Simulation summary

Task: estimate the r²SCAN result for Y₄CoSi₂ (space group Cm, #8) (remark: the magnetic order is undecided).
Answer: net moment 0.0 μB/atom

Task: estimate the HSE result for Co3Pt3Cu (space group Cm) (+2.25% shear strain between [001] and [010]) (remark: doubtful: the run may have ended in a false, metastable or unconverged electronic or spin state).
Answer: net moment 1.0 μB/atom

Q: What does HSE give for Ag3PSe4 (space group Pmn21)?
A: The net moment is 0.0 μB/atom.

Q: What does r²SCAN give for Cd₄O₃Te (space group P-43m, #215)?
A: The net moment is 0.0 μB/atom.

Task: estimate the r2SCAN+U result for K₂NiWO₂(PO₄)₂ (space group P4₁2₁2, #92).
Answer: net moment 0.1 μB/atom

Q: What does r²SCAN give for Lu2O3 (space group R-3c)?
A: The net moment is 0.0 μB/atom.

Task: estimate the r²SCAN result for Ni6Cu5In (space group P2/m).
Answer: net moment 0.0 μB/atom

Q: What does GGA-PBEsol give for CoPt₂Cu₂Al (space group Fmm2, #42) (at 12 GPa)?
A: The net moment is 0.2 μB/atom.

Task: estimate the PBEsol+SOC result for Mn₂FeAl₃ (space group P4/mmm, #123).
Answer: net moment 0.7 μB/atom

Task: estimate the GGA-PBEsol result for Dy₂S₂Te (space group I4/mmm, #139) (on the lattice of Ce2S2Te).
Answer: net moment 2.0 μB/atom

Q: What does r2SCAN+U give for CeTiO₄ (space group I4₁/amd, #141)?
A: The net moment is 0.0 μB/atom.

Q: What does r2SCAN+rVV10 give for K₂NbI₄Br₂ (space group C2/m, #12)?
A: The net moment is 0.0 μB/atom.